Calculated properties

HSE06 predicts that monoclinic Ti7MnGe4 in C2/m (+1.6% (001) biaxial strain, out-of-plane dimension fixed) has a calculated energy gap of 0.00 eV.
r2SCAN gives CaZr2ON2 in I4/mmm a magnetization M of 0.00 μ_B/atom.
MS-B86bl predicts that LiLa2AuO2Te2 in P-4m2 (+1.5% biaxial strain in the (001) plane, other dimensions held) has a strain-induced change in total energy of 4.388 meV/atom and an avg. in-plane stress (+ = tension) of 2.362 GPa.
r2SCAN predicts that tetragonal ScFe2RuC in P4/mmm has an absorptive part of the interband relative permittivity at 0.5 eV of 54, an absorptive part of the interband relative permittivity at 0.75 eV of 34, an absorptive part of the interband relative permittivity at 1 eV of 23, an absorptive part of the interband relative permittivity at 1.25 eV of 18, an absorptive part of the interband relative permittivity at 1.5 eV of 19 and an absorptive part of the interband relative permittivity at 2 eV of 22.
r²SCAN shifted to the HSE06 gap predicts that europium chlorapatite (Eu5(PO4)3Cl) has a refractive index perpendicular to the c axis at 589 nm of 1.85 and a refractive index for 589 nm light polarised parallel to the c-axis of 1.86.
HSE06 + spin-orbit coupling gives p-type transport in monoclinic Hg2P3Cl in C2/c a peak thermoelectric power factor per relaxation time at 300 K of 6.8 ×10¹⁰ W/(m K² s), a peak thermoelectric power factor per relaxation time at 600 K of 19 ×10¹⁰ W/(m K² s) and a peak thermoelectric power factor per relaxation time at 900 K of 33 ×10¹⁰ W/(m K² s).
r2SCAN predicts that monoclinic VW2Al8 in C2/m has an elastic stiffness constant C11 of 291 GPa, an elastic stiffness constant C12 of 91.9 GPa, an elastic stiffness constant C13 of 40.4 GPa, an elastic stiffness constant C22 of 251 GPa, an elastic stiffness constant C23 of 125 GPa and an elastic stiffness constant C33 of 240 GPa.
r²SCAN+rVV10 predicts that V2Mo2O11 in R-3m has an incompressibility of 67 GPa.
r2SCAN predicts that Sr4Ir2Zn3 in C2/m has a ΔHf of -0.29 eV/atom.
r2SCAN predicts that tetragonal Mg2FeRh4Sn in P4/mmm has a fractional change in magnetic moment per fractional change in volume of 0.35 and a K of 169 GPa.
r²SCAN with HSE06 band edges gives O(i) in triclinic In4Sn3O12 in P1 a (2-/0) defect level above the top of the valence band of 2.16 eV and a (2-/0) defect level below the bottom of the conduction band of 0.58 eV.
r²SCAN+rVV10 with HSE06 band edges predicts that P4/nmm NdSF(001) on P4/nmm SnO(001) (remark: 4f levels left out) has a VBO (NdSF relative to SnO) of -1.73 eV and a CBO (NdSF relative to SnO) of 0.08 eV.
r2SCAN predicts that tetragonal Ru2AlSn in P4/mmm has a Drude plasma energy ħΩ_p of 5.96 eV, an rms electron group velocity at EF of 7.98 ×10⁵ m/s, a bulk resistivity × electron mean free path of 12.0 ×10⁻¹⁶ Ω m², a minimum plasma frequency of 5.69 eV, a largest principal plasma frequency of 6.09 eV and a resistivity–mean free path product along the best axis of 11.5 ×10⁻¹⁶ Ω m².
r²SCAN shifted to the HSE06 gap gives monoclinic Hg6Si2O7 in C2/m a refractive index along the b axis at 589 nm of 2.23, a principal index of refraction at λ = 589 nm with vibration direction 4° from c of 2.31 and a refractive index nearly perpendicular to (100) at a wavelength of 589 nm of 2.70. Measurements on Hg6Si2O7 (C2/m) find a refractive index of 2.58 (at 589 nm, greatest principal value).
r²SCAN+rVV10 gives orthorhombic RbAgS4 in P212121 an EFG Vzz (Rb) of -2.88 ×10²¹ V/m², a (Vxx − Vyy)/Vzz at the Rb site of 0.64, a magnitude of CQ(Rb) of 9.29 MHz, a Rb NQR frequency ν_NQR (highest line) of 4.95 MHz, an EFG Vzz (Ag) of -6.43 ×10²¹ V/m² and a (Vxx − Vyy)/Vzz at the Ag site of 0.65.
PBEsol gives monoclinic Ca2La2Al3GaSi4 in Cm a ΔHf of -0.54 eV/atom.
fully quasi-harmonic phonons in HSE06 (with r²SCAN's k-mesh correction) gives trigonal AlSiCN in P3m1 an αV/3 (300 K, full QHA, HSE06) of 2.6 ppm/°C.
the study of adsorption in HSE06 (starting from r²SCAN's structures) predicts that the (121) surface of YMoO3 in Pnma has a HSE06 adsorption energy of H of -1.21 eV.
r²SCAN with HSE06 band edges predicts that H(i) in orthorhombic Bi2GeO5 in Cmc21 (defect formation energy minimized over growth conditions) has an E_form at the VBM (q = +1) of -1.54 eV and an E_form at the VBM (q = -1) of 4.52 eV.
HSE06 predicts that Bi4Ta2O11 in P-1 has a calculated min. direct gap of 4.08 eV.
r²SCAN+U predicts that monoclinic Sr2Cu(AsO4)2 in C2/m has a mass density of 4.29 g/cc.
r²SCAN+rVV10 shifted to the HSE06 gap gives triclinic C10H32CuN2O14P4 in P-1 a threshold energy for direct absorption of 1 per micrometer of 5.36 eV, a calculated excess of the optical onset over the energy gap of 0.60 eV, a threshold energy for direct absorption of 10 per micrometer of 6.38 eV, a direct contribution to the absorption coefficient at 589 nm of 0.00 per μm and a theoretical maximum power conversion efficiency of a 0.5 μm thick solar cell from direct absorption of 0.0 %.
r2SCAN predicts that cubic MgCo in Fd-3m has an orbital-resolved DOS at EF for Co 3d (eV⁻¹ per Co atom) of 1.09.
r2SCAN predicts that CrB-type CaSi in Cmcm has an incompressibility of 57 GPa.